Computed values

CaCr2O4 (Pnma)
functional: r²SCAN with the gap of HSE06, with independent particles
extinction coefficient k of the film at 248 nm: 0.19
refractive index n of the film at 248 nm: 2.64